DFT results

| compound | space group | system | functional | remark | result |
|---|---|---|---|---|---|
| PbFCl-type yttrium fluorosulfide | - | yttrium vacancy (V_Y), at the chemical potential limit most favorable to the defect | r²SCAN with HSE06 band edges | further charges may be stable | formation energy with Fermi level at valence band top (charge +1) 1.96 eV; formation energy with Fermi level at valence band top (charge -1) 3.98 eV; formation energy with Fermi level at valence band top (charge -2) 5.08 eV; formation energy with Fermi level at valence band top (charge -3) 6.26 eV |
| zinc blende indium arsenide | - | tantalum substituting for indium (Ta_In), at the chemical potential limit most favorable to the defect | r²SCAN+rVV10 with HSE06 band edges | further charges may be stable | formation energy with Fermi level at valence band top (charge +2) 1.56 eV; formation energy with Fermi level at valence band top (charge +1) 1.92 eV |
| barium copper sulfur fluoride | #129 | promethium substituting for copper (Pm_Cu), at the chemical potential limit most favorable to the defect | r²SCAN with HSE06 band edges | further charges may be stable | formation energy with Fermi level at valence band top (charge -4) 16.38 eV |
| andalusite (Al₂SiO₅) | - | native silicon interstitial (Siᵢ), at the chemical potential limit most favorable to the defect | r²SCAN with HSE06 band edges | - | formation energy with Fermi level at valence band top (charge -2) 16.45 eV; formation energy with Fermi level at valence band top (charge -3) 23.19 eV |
| Ca₃AlP₃ | #62 | silicon substituting for aluminum (Si_Al), at the chemical potential limit most favorable to the defect | r²SCAN with HSE06 band edges | further charges may be stable | formation energy with Fermi level at valence band top (charge +1) -0.28 eV; formation energy with Fermi level at valence band top (charge -1) 3.22 eV |
| monoclinic zirconia | - | arsenic substituting for oxygen (As_O), 4e position (0.43, 0.17, 0.66), grown under conditions most conducive to this defect | r²SCAN with HSE06 band edges | further charges may be stable | formation energy with Fermi level at valence band top (charge +3) -4.23 eV; formation energy with Fermi level at valence band top (charge +2) -1.45 eV; formation energy with Fermi level at valence band top (charge +1) 1.13 eV; formation energy with Fermi level at valence band top (charge 0) 4.62 eV; formation energy with Fermi level at valence band top (charge -1) 7.96 eV |
| BaSiO3 | R-3m | Si vacancy, site 6c at 0 0 0.38, in the growth that favours it most | r²SCAN with HSE06 band edges | - | formation energy with Fermi level at valence band top (charge +2) 3.28 eV; formation energy with Fermi level at valence band top (charge +1) 3.71 eV; formation energy with Fermi level at valence band top (charge 0) 3.72 eV; formation energy with Fermi level at valence band top (charge -1) 4.91 eV; formation energy with Fermi level at valence band top (charge -2) 4.95 eV; formation energy with Fermi level at valence band top (charge -3) 6.35 eV |
| AgSO3F | P21 | Cd on Ag's site, site 2a at 0.21 0.53 0.22, in the growth that favours it most | r²SCAN with HSE06 band edges | - | formation energy with Fermi level at valence band top (charge 0) 2.69 eV; formation energy with Fermi level at valence band top (charge -1) 5.92 eV |
| moganite (silica) | - | native silicon interstitial (Siᵢ), at the chemical potential limit most favorable to the defect | r²SCAN with HSE06 band edges | further charges may be stable | formation energy with Fermi level at valence band top (charge +4) -5.25 eV; formation energy with Fermi level at valence band top (charge +3) -3.75 eV; formation energy with Fermi level at valence band top (charge +2) -2.44 eV; formation energy with Fermi level at valence band top (charge +1) 1.74 eV; formation energy with Fermi level at valence band top (charge 0) 5.71 eV; formation energy with Fermi level at valence band top (charge -1) 11.10 eV |
| AlVO4 | C2/m | Si on Al's site, in the growth that favours it most | r²SCAN with HSE06 band edges | further charges may be stable | formation energy with Fermi level at valence band top (charge +1) -1.99 eV; formation energy with Fermi level at valence band top (charge 0) 1.02 eV |
| delafossite copper gallium oxide | - | nickel substituting for copper (Ni_Cu), at the chemical potential limit most favorable to the defect | r²SCAN with HSE06 band edges | - | formation energy with Fermi level at valence band top (charge +1) 0.57 eV; formation energy with Fermi level at valence band top (charge 0) 1.55 eV; formation energy with Fermi level at valence band top (charge -1) 3.69 eV |
| luzonite-type InGa₃As₄ | - | native arsenic interstitial (Asᵢ), at the chemical potential limit most favorable to the defect | r²SCAN+rVV10 with HSE06 band edges | - | formation energy with Fermi level at valence band top (charge +3) 3.18 eV; formation energy with Fermi level at valence band top (charge +2) 3.14 eV; formation energy with Fermi level at valence band top (charge +1) 2.18 eV; formation energy with Fermi level at valence band top (charge 0) 3.18 eV; formation energy with Fermi level at valence band top (charge -1) 4.20 eV |
| Li₅ReO₆ | #12 | interstitial hydrogen atom (Hᵢ), at the chemical potential limit most favorable to the defect | r²SCAN with HSE06 band edges | further charges may be stable | formation energy with Fermi level at valence band top (charge +1) -2.31 eV; formation energy with Fermi level at valence band top (charge 0) 0.27 eV |
| β-potassium carbonate | #15 | native oxygen interstitial (Oᵢ), at the chemical potential limit most favorable to the defect | r²SCAN with HSE06 band edges | - | formation energy with Fermi level at valence band top (charge +1) 2.85 eV; formation energy with Fermi level at valence band top (charge 0) 2.62 eV; formation energy with Fermi level at valence band top (charge -1) 4.90 eV; formation energy with Fermi level at valence band top (charge -2) 8.24 eV |
| SrSc₂S₄ | #62 | native scandium interstitial (Scᵢ), at the chemical potential limit most favorable to the defect | r²SCAN with HSE06 band edges | further charges may be stable | formation energy with Fermi level at valence band top (charge +3) -2.03 eV; formation energy with Fermi level at valence band top (charge +2) -0.58 eV; formation energy with Fermi level at valence band top (charge +1) 1.49 eV |
| monoclinic scandium oxide | - | scandium vacancy (V_Sc), Wyckoff 4i, x = 0.19, y = 0, z = 0.14, growth conditions giving the defect its lowest formation energy | r²SCAN with HSE06 band edges | further charges may be stable | formation energy with Fermi level at valence band top (charge +3) 2.92 eV; formation energy with Fermi level at valence band top (charge +2) 4.11 eV; formation energy with Fermi level at valence band top (charge +1) 4.37 eV; formation energy with Fermi level at valence band top (charge 0) 5.80 eV; formation energy with Fermi level at valence band top (charge -1) 6.63 eV; formation energy with Fermi level at valence band top (charge -2) 7.52 eV |
| K₆Na₃GaSb₄ | #194 | carbon substituting for antimony (C_Sb), 6h position, fractional coordinates 0.48, 0.96, 0.25, optimal growth conditions for forming this defect | r²SCAN+rVV10 with HSE06 band edges | - | formation energy with Fermi level at valence band top (charge +2) 3.35 eV; formation energy with Fermi level at valence band top (charge +1) 3.65 eV; formation energy with Fermi level at valence band top (charge 0) 4.03 eV; formation energy with Fermi level at valence band top (charge -1) 5.15 eV |
| sodium gallate | #33 | native gallium interstitial (Gaᵢ), at the chemical potential limit most favorable to the defect | r²SCAN with HSE06 band edges | further charges may be stable | formation energy with Fermi level at valence band top (charge +1) -0.42 eV |
| cassiterite (tin dioxide) | - | fluorine substituting for oxygen (F_O), at the chemical potential limit most favorable to the defect | r²SCAN with HSE06 band edges | further charges may be stable | formation energy with Fermi level at valence band top (charge +1) -2.42 eV; formation energy with Fermi level at valence band top (charge 0) 0.40 eV |
| wurtzite-derived Mg2SbN3 | Cmc21 | O on N's site, site 8b at 0.16 0.17 0.39, in equilibrium with the phases into which the crystal would decompose | r²SCAN with HSE06 band edges | further charges may be stable | formation energy with Fermi level at valence band top (charge -1) 4.68 eV |
| Ba2MgSi2O7 | C2/c | P on Si's site, in the growth that favours it most | r²SCAN with HSE06 band edges | - | formation energy with Fermi level at valence band top (charge +1) -3.17 eV; formation energy with Fermi level at valence band top (charge -1) 7.55 eV |
| NaAu(IO₃)₄ | #1 | antisite sodium on the gold sublattice (Na_Au), equilibrated with the crystal's decomposition phases | r²SCAN with HSE06 band edges | further charges may be stable | formation energy with Fermi level at valence band top (charge 0) 1.51 eV; formation energy with Fermi level at valence band top (charge -1) 3.63 eV; formation energy with Fermi level at valence band top (charge -2) 5.41 eV |
| Cs₂Ac₂ZrSe₆ | #12 | antisite actinium on the zirconium sublattice (Ac_Zr), at the chemical potential limit most favorable to the defect | r²SCAN+rVV10 with HSE06 band edges | further charges may be stable | formation energy with Fermi level at valence band top (charge +1) 1.83 eV; formation energy with Fermi level at valence band top (charge -1) 1.72 eV |
| indium vanadate | #63 | interstitial hydrogen atom (Hᵢ), at the chemical potential limit most favorable to the defect | r²SCAN with HSE06 band edges | - | formation energy with Fermi level at valence band top (charge +1) -2.33 eV; formation energy with Fermi level at valence band top (charge 0) 0.99 eV; formation energy with Fermi level at valence band top (charge -1) 6.51 eV |